First-principles data

orthorhombic Sc₂Te₃ (Immm) by r2SCAN + spin-orbit coupling → r2SCAN gap with the coupling 0.00 eV
tetragonal LuO₈V₂Y (I-4m2) by r2SCAN + spin-orbit coupling → r2SCAN gap with the coupling 3.33 eV
rhombohedral ordered Hg₀.₂₅Zn₀.₇₅CO₃ (R32) by r2SCAN + spin-orbit coupling → r2SCAN gap with the coupling 2.58 eV
monoclinic InSTe (P2₁/c) by r2SCAN + spin-orbit coupling → r2SCAN gap with the coupling 0.12 eV